Calculated properties

r2SCAN+rVV10 gives orthorhombic NiTa$_{2}$Se$_{3}$S$_{2}$ (Cmcm) a density of 7.09 g/cm³, an energy above competing phases of 12 meV/atom, a cohesive energy of 5.41 eV/atom and a states at Fermi level of 0.19 per eV per atom.

r2SCAN+U+rVV10 predicts that tetragonal Cr$_{2}$TaO$_{6}$ (P4$_{2}$/mnm) has a density of 6.82 g/cm³, an energy above competing phases of 16 meV/atom and a states at Fermi level of 0.21 per eV per atom.

r2SCAN+rVV10 gives tetragonal tin(II) chloride fluoride (P4/nmm) a density of 4.97 g/cm³, an energy above competing phases of 36 meV/atom and a cohesive energy of 3.71 eV/atom.

DFT (r2SCAN) gives cubic LiZrRhIn (F-43m) a density of 7.71 g/cm³, an energy above competing phases of 31 meV/atom, a cohesive energy of 4.38 eV/atom and a states at Fermi level of 1.03 per eV per atom.

DFT-PBE gives Ga2Zr4NbN3 (R3m) a density of 7.08 g/cm³, an energy above competing phases of 67 meV/atom, a cohesive energy of 6.46 eV/atom and a states at Fermi level of 0.35 per eV per atom.

DFT (r2SCAN) predicts that KCdSb (P63/mmc) has a density of 4.37 g/cm³, an energy above competing phases of 9 meV/atom and a cohesive energy of 2.01 eV/atom.

DFT-PBEsol predicts that L12 TiPd3 (Pm-3m) (-0.8% uniaxial strain along [001]) has a density of 10.56 g/cm³, a mean distance to the nearest neighbour of 2.728 Å, a shortest distance from Ti to its first shell of neighbours of 2.728 Å, a longest distance from Ti to its first shell of neighbours of 2.742 Å and a mean transverse strain of 0.287 %.

r2SCAN+U predicts that tetragonal FeRhSbO$_{6}$ (P4$_{2}$nm) has a density of 6.37 g/cm³ and an energy above competing phases of 44 meV/atom.

r2SCAN+rVV10 gives monoclinic Pb$_{2}$(C$_{2}$O$_{4}$)Cl$_{2}$ (C2/m) a density of 5.93 g/cm³, an energy above competing phases of 43 meV/atom and a cohesive energy of 4.94 eV/atom.

r2SCAN+rVV10 predicts that cubic Fr$_{2}$NaInI$_{6}$ (Fm-3m) has a density of 5.18 g/cm³ and an energy above competing phases of 19 meV/atom.

DFT (r2SCAN) gives orthorhombic ordered Rb$_{0.5}$K$_{0.5}$AlSi (Pmma) a density of 2.49 g/cm³, a cohesive energy of 3.15 eV/atom and a states at Fermi level of 0.154 per eV per atom.

DFT (r2SCAN) gives hexagonal ordered NaW$_{1.5}$Mo$_{1.5}$S$_{3}$ (P-6) a density of 6.52 g/cm³, an energy above competing phases of 105 meV/atom and a cohesive energy of 5.08 eV/atom.

DFT (r2SCAN) gives rhombohedral bismuth oxide fluoride (R-3m) a density of 8.72 g/cm³ and a cohesive energy of 3.91 eV/atom. When BiOF (zavaritskite, P4/nmm) is measured, the density is 9 g/cm³ (measured specific gravity).

DFT (r2SCAN) gives Ba2MgGe2 (P4/mbm) a density of 4.73 g/cm³, an energy above competing phases of 196 meV/atom, a cohesive energy of 3.19 eV/atom and a states at Fermi level of 0.65 per eV per atom.

DFT (r2SCAN) predicts that cubic TlMn$_{7}$O$_{12}$ (Im-3) has a density of 6.41 g/cm³, a cohesive energy of 4.84 eV/atom and a states at Fermi level of 0.17 per eV per atom.

DFT (r2SCAN) predicts that Cs2SnIrO6 (P-3m1) has a density of 5.67 g/cm³, a cohesive energy of 4.18 eV/atom and a states at Fermi level of 0.421 per eV per atom.

DFT-PBE predicts that tetragonal barium fluoride (P4/nmm) has a density of 5.16 g/cm³ and a cohesive energy of 5.22 eV/atom. In the lab, BaF2 (CaF2 type, Fm-3m) shows a density of 4.893 g/cm³. In the lab, BaF2 (Fm-3m) shows a cohesive energy of 5.31 eV per atom (heats of formation).

r2SCAN+rVV10 predicts that monoclinic potassium trichlorocuprate(II) (C2/m) has a density of 2.59 g/cm³ and a cohesive energy of 3.14 eV/atom. Measurements on KCuCl3 (monoclinic, P21/c) find a density of 2.86 g/cm³.

DFT (r2SCAN) predicts that monoclinic OsSbSe (P2$_{1}$/c) has a density of 10.73 g/cm³, an energy above competing phases of -71 meV/atom and a cohesive energy of 4.64 eV/atom. Measurements on it find a density of 10.89 g/cm³ (arsenopyrite type, 298 K, X-ray density).

DFT (r2SCAN) predicts that hexagonal NaPt (P6$_{3}$/mmc) has a density of 7.54 g/cm³, an energy above competing phases of 325 meV/atom, a cohesive energy of 3.38 eV/atom and a states at Fermi level of 0.42 per eV per atom.

r2SCAN+rVV10 gives triclinic TiBr$_{2}$Cl (P-1) a density of 3.77 g/cm³, an energy above competing phases of 0 meV/atom and a cohesive energy of 3.92 eV/atom.

r2SCAN+rVV10 gives ZrTiSe4 (Imma) a density of 5.23 g/cm³, an energy above competing phases of 30 meV/atom, a cohesive energy of 5.02 eV/atom and a states at Fermi level of 0.03 per eV per atom.

DFT (r2SCAN) predicts that MgZr2N3 (Immm) has a density of 5.94 g/cm³, an energy above competing phases of 14 meV/atom, a cohesive energy of 6.30 eV/atom and a states at Fermi level of 0.20 per eV per atom.

DFT (r2SCAN) gives tetragonal BaLaFe$_{2}$O$_{6}$ (P4/mmm) a density of 6.66 g/cm³, an energy above competing phases of 12 meV/atom, a cohesive energy of 5.75 eV/atom and a states at Fermi level of 0.16 per eV per atom.

r2SCAN+D4 predicts that monoclinic zirconium triselenide (P2$_{1}$/m) has a density of 5.59 g/cm³.

DFT (r2SCAN) gives rhombohedral BaAuBH$_{4}$ (R3m) a density of 5.05 g/cm³, an energy above competing phases of 153 meV/atom and a cohesive energy of 3.38 eV/atom.

r2SCAN+U predicts that CoPtO3 (R3c) has a density of 9.45 g/cm³.

r2SCAN+rVV10 predicts that CrSI (Pmmn) has a density of 4.56 g/cm³, an energy above competing phases of 11 meV/atom and a cohesive energy of 3.62 eV/atom.

DFT (r2SCAN) predicts that hexagonal W$_{2}$OsBe$_{3}$ (P6$_{3}$/mmc) has a density of 13.86 g/cm³, an energy above competing phases of 109 meV/atom, a cohesive energy of 6.08 eV/atom and a states at Fermi level of 0.30 per eV per atom.

DFT (r2SCAN) gives monoclinic Rb$_{3}$Lu$_{2}$(PO$_{4}$)$_{3}$ (C2/c) a density of 4.84 g/cm³, an energy above competing phases of 56 meV/atom and a cohesive energy of 5.63 eV/atom.

DFT (r2SCAN) predicts that normal spinel magnesium orthotitanate has a density of 3.62 g/cm³, an energy above competing phases of 0 meV/atom and a cohesive energy of 5.95 eV/atom. Experimentally, Mg2TiO4 (Fd-3m) has a density of 3.53 g/cm³ (298 K).

DFT-PBE gives bismuthinite (bismuth(III) sulfide) (Pnma) a density of 6.41 g/cm³, an energy above competing phases of -72 meV/atom and a cohesive energy of 3.21 eV/atom. When it is measured, the density is 6.8 g/cm³ (bismuthinite) and the cohesive energy is 1393.7 kJ/mol (298 K, enthalpy of atomisation at 298.15 K).